{"formula": "KNa2BS3", "sg": "Pmmn", "xc": "HSE06", "calculated band gap Eg [eV]": 3.53}
{"formula": "inverse perovskite Ba3GeO", "sg": "Pnma, No. 62", "case": "neutral germanium vacancy, μ_Ge at the Ge-rich limit", "xc": "r2SCAN+rVV10", "formation energy before geometry optimization [eV]": 3.07, "change in total magnetization [Bohr magnetons]": 0.0}
{"formula": "UBaTl2Cl8", "sg": "Pmmm, No. 47", "xc": "r2SCAN+rVV10", "magnetic polarization J [T]": 0.064}
{"formula": "VIn2MgF6", "sg": "Fm-3m, No. 225", "xc": "r2SCAN+U", "Pugh's ratio B/G": 2.60, "compressional wave velocity [km s⁻¹]": 4.91, "shear wave velocity [km s⁻¹]": 2.48, "average sound speed v_avg [km s⁻¹]": 2.78, "Debye temperature TD [K]": 343, "amorphous limit of the lattice thermal conductivity [W/m-K]": 0.94}
{"formula": "RbCu2I3", "sg": "Pnma", "xc": "r2SCAN+rVV10", "E_above_hull [meV per atom]": 5, "E_coh [eV/atom]": 2.94, "ρ_calc [g/cm3]": 5.00, "ΔEf with SOC [eV/atom]": -0.680}
{"formula": "Li4K2SbP", "sg": "Pmm2, No. 25", "xc": "r2SCAN with spin–orbit coupling", "SOC-corrected r2SCAN band gap [eV]": 1.16}
{"formula": "Zn4YGe2", "sg": "Cmc21, No. 36", "xc": "r2SCAN", "ρ_calc [g/cm3]": 6.37, "decomposition energy (negative if stable) [meV per atom]": 138, "E_coh [eV/atom]": 2.76, "N(EF) [per eV per atom]": 0.27}
{"formula": "Ta2Ru3Ga", "sg": "P4/mmm", "xc": "r2SCAN", "total magnetic moment per atom [μB per atom]": 0.00}
{"formula": "GaN–amorphous Ca0.6Sc0.4O1.2 interface", "xc": "r2SCAN with hybrid band edges", "remark": "a learned potential made the glass", "valence band offset Ev(GaN) − Ev(Ca0.6Sc0.4O1.2) [eV]": 1.004}
{"formula": "Ba2Sb2O2Se3", "sg": "C2/m, No. 12", "case": "electrons", "xc": "HSE06 with spin–orbit coupling", "S (300 K, doping 1e+18 cm⁻³) [μV K⁻¹]": -565, "S (300 K, doping 1e+19 cm⁻³) [μV K⁻¹]": -367, "S (300 K, doping 1e+20 cm⁻³) [μV K⁻¹]": -170, "S (300 K, doping 1e+21 cm⁻³) [μV K⁻¹]": -11}
{"formula": "GaFe6Mn", "sg": "P-6m2, No. 187", "xc": "r2SCAN", "DOS at the Fermi level [per eV per atom]": 0.67}
{"formula": "GaCd2AgSe2S2", "sg": "Cm, No. 8", "xc": "GW (G0W0 from r2SCAN)", "calculated direct band gap [eV]": 1.15, "QP renormalization factor Z_VBM": 0.75, "Z factor at the conduction band edge": 0.78, "calculated band gap including spin-orbit coupling [eV]": 1.13, "calculated SOC-corrected minimum direct gap [eV]": 1.13}